Simulation summary

compound, space group, method, result
ordered BaPt2Sb1.5As0.5, P-4m2, DFT-r2SCAN, conventional cell volume 235.9 Å³; number of atoms in the cell 10
Li2SOH2, Pmn21, DFT-r2SCAN, conventional cell volume (Z = 2) 132.1 Å³
Ga2GeSe, I-42d, vdW-DF3-opt1, conventional cell volume 377.9 Å³; number of formula units Z 4
LuPt2Ni, P4/mmm, DFT-PBEsol, conventional cell volume (Z = 1) 61.58 Å³
Rb8Al8O15(O2), P1, DFT-r2SCAN, conventional cell volume (33 atoms) 510.2 Å³
RbLiNbBr6, P-31c, r²SCAN+rVV10, conventional cell volume (18 atoms) 601.9 Å³
Ba5Fe2V3O14, P-3m1, PBE+U, conventional cell volume (24 atoms) 356.2 Å³; volume per atom 14.84 Å³
Cs2NaInI4, P2/m, r²SCAN+rVV10, conventional cell volume (8 atoms) 368.2 Å³
Ti2CdC MAX phase, -, r²SCAN+rVV10, conventional cell volume 118.1 Å³; number of atoms in the cell 8; volume per atom 14.76 Å³
Ni3Sn4, C2/m, DFT (LDA), conventional cell volume (Z = 2) 236.9 Å³
TiPdNiGa, F-43m, M06-SX, conventional cell volume (16 atoms) 220.5 Å³
Rb2FeSe2O6, R-3m, DFT-PBEsol, "conventional cell volume (hexagonal axes, Z = 3) 519.7 Å³; volume per atom 15.75 Å³"